First-principles data

## UCu₅ in F-43m
r2SCAN results
energy above hull (E_hull): 22 meV atom⁻¹
cohesive energy per atom: 4.13 eV per atom
DOS at the Fermi level: 0.63 per eV per atom
bare Sommerfeld coefficient: 8.94 mJ/(mol K²)
density ρ: 10.68 g cm⁻³
heat of formation with spin-orbit effects included: 0.009 eV per atom
measured: Sommerfeld coefficient 210 mJ/(mol K²), density 10.6 g/cm³

## Ta₅Fe in P4/mmm
PBEsol+DMFT results
electronic specific heat coefficient: 15.306 mJ/(mol K²)